| Crystal | Symmetry | Method | Energy per atom referenced to the R$\bar{3}$m structure [meV/atom] |
|---|---|---|---|
| NaBiS$_2$ | P4/mmm, #123 | r2SCAN+rVV10 | 88.34 |